When trigonal NiVAsO6 [P-31c] is calculated with r2SCAN+U, the NN As–O separation is 1.83 Å, the NN V–O separation is 1.87 Å and the NN Ni–O separation is 2.11 Å.

We ran r2SCAN meta-GGA on tetragonal MnPd2Au [P4/mmm] and found that its Im ε_inter at ħω = 0.5 eV is 19, its Im ε_inter at ħω = 0.75 eV is 13, its Im ε_inter at ħω = 1 eV is 12, its Im ε_inter at ħω = 1.25 eV is 14, its Im ε_inter at ħω = 1.5 eV is 18 and its Im ε_inter at ħω = 2 eV is 31.

We ran r2SCAN+rVV10 on rhombohedral RbLi2AcBr6 [R-3] and found that its NN Li–Br separation is 2.73 Å, its NN Ac–Br separation is 3.03 Å and its NN Rb–Br separation is 3.40 Å.

We ran r2SCAN meta-GGA on orthorhombic LiPbBrF2 [Cmcm] and found that its NN Li–F separation is 1.93 Å, its NN Pb–F separation is 2.48 Å and its NN Pb–Br separation is 3.21 Å.

When the PdGe/β-Ga2O3 (100) contact is calculated with r2SCAN with HSE06 band edges (remark: this method failed its lab check), the n-type Schottky barrier height is 0.38 eV and the p-type Schottky barrier height is 3.81 eV.

When tetragonal Mg4LaIn3 [P4/mmm] is calculated with PET-OMat-S (machine-learned potential), the elastic modulus C44 is 25.25 GPa, the νH is 0.279, the polycrystalline longitudinal sound velocity is 3.911 km/s, the polycrystalline shear wave velocity is 2.164 km/s and the Debye temperature derived from elastic moduli is 240.1 K.

When trigonal Pd3Sb2S8 [P-3m1] is calculated with r2SCAN+SOC (remark: doubtful: it includes the strain energy of another functional's geometry), the ΔHf is -0.23 eV per atom.

When rhombohedral Sr3CaCoO6 [R-3c] is calculated with r2SCAN+U, the vibrational contribution to the free energy at 50 K is 56 meV/atom, the vibrational contribution to the free energy at 100 K is 54 meV/atom, the vibrational contribution to the free energy at 200 K is 44 meV/atom, the vibrational contribution to the free energy at 298 K is 26 meV/atom, the vibrational contribution to the free energy at 600 K is -67 meV/atom and the vibrational contribution to the free energy at 1000 K is -249 meV/atom.

We ran r2SCAN+rVV10 on Pt3Sn (111) in contact with C (001) (diamond type) and found that its interface spacing is 1.96 Å.

When Fr2Cu3FeF12 [C2/m] is calculated with HSE06 hybrid DFT, the largest sphere-integrated Fe moment magnitude is 4.07 μ_B, the largest sphere-integrated Cu moment magnitude is 1.07 μ_B and the largest sphere-integrated F moment magnitude is 0.13 μ_B.

We ran r2SCAN meta-GGA on rhombohedral Mg2SeS [R-3m] and found that its average LO phonon energy is 44 meV.

We ran r2SCAN meta-GGA on a random alloy of Nb0.5Ti0.5NiP [Pnma] and found that its enthalpy of mixing is 1.7 meV/atom, its interaction parameter Ω is 0.021 eV per shared site, its net spin magnetic moment per atom is 0.00 μB per atom, its density is 7.03 g/cm³ and its volume expansion relative to Vegard's rule is 0.1 %.

When rhombohedral Sr3CaMnO6 [R-3c] (at 600 K) is calculated with r2SCAN+U, the κ_lat is 3.4 W/(m·K), the isotopically pure lattice thermal conductivity is 3.4 W/(m·K), the lattice thermal conductivity including grain-boundary scattering (100 nm grains) is 2.8 W/(m·K), the lattice thermal diffusivity is 1.2 mm²/s, the CV per unit volume is 2.84 MJ/(m³ K) and the heat-capacity-weighted anharmonic phonon linewidth as a percentage of frequency is 3.3.

When orthorhombic Hf17Ge18 [Cmcm] is calculated with r2SCAN meta-GGA, the magnetic moment is 0.00 μB per atom.

We ran r2SCAN+rVV10 on tetragonal Eu2AgTe4 [P-4m2] and found that its density of electronic states at εF is 0.79 per eV per atom.

We ran r2SCAN+rVV10 on the trigonal Ca2InS3(10-13) surface [P-3m1] and found that its specific surface energy is 0.39 J m-2.

We ran r2SCAN meta-GGA on hexagonal NbS [P-6m2] (remark: without LO-TO splitting) and found that its top zone-centre optical mode is 366 cm^-1.

When rhombohedral SrLaON [R3m] is calculated with r2SCAN meta-GGA, the in-plane electron effective mass m*ab is 0.67 m_e and the effective electron mass in the c direction is 0.55 m_e.

When Li on the Sr site (LiSr) in alpha-SrCN2 [Pnma] is calculated with DD-RSH-CAM (remark: further charges may be stable), the transition level ε(0/1-) measured from the VBM is 1.70 eV and the transition level ε(0/1-) measured down from the CBM is 4.70 eV.

When PdNiAgIn2 [P3m1] is calculated with LAK, the atomic volume is 19.7 Å^3/atom.

When hexagonal Na3La9O3(BO3)8 [P-62m] (at 600 K) is calculated with r2SCAN meta-GGA, the κ_lat is 1.4 W/(m·K), the isotopically pure lattice thermal conductivity is 1.5 W/(m·K), the lattice thermal conductivity including grain-boundary scattering (100 nm grains) is 1.3 W/(m·K), the lattice thermal diffusivity is 0.50 mm²/s, the CV per unit volume is 2.86 MJ/(m³ K) and the heat-capacity-weighted anharmonic phonon linewidth as a percentage of frequency is 7.2.

We ran r2SCAN+rVV10 on monoclinic Tl3LaY2Se6 [C2/m] and found that its occupation n_6s per Tl atom is 1.9, its normalized first moment of the occupied Tl 6s projected density of states about the VBM is -4.82 eV, its occupation n_6p per Tl atom is 0.9, its occupation n_5d per La atom is 1.8, its occupation n_4f per La atom is 0.2 and its normalized first moment of the occupied La 4f projected density of states about the VBM is -1.78 eV.

We ran HSE06 + SOC on p-type conduction in orthorhombic Be2PN3 [Cmc21] and found that its maximum power factor per unit relaxation time (PF/τ) for Seebeck magnitudes ≥ 100 μV/K at room temperature is 8.4 ×10¹⁰ W/(m K² s).

When Mg2Ni2In3 [C2/m] is calculated with r2SCAN meta-GGA, the lightness in the CIE L*a*b* color space is 80, the CIELAB a* (+ red, − green) is 3, the b* value is -1 and the CIELAB chroma C* is 3.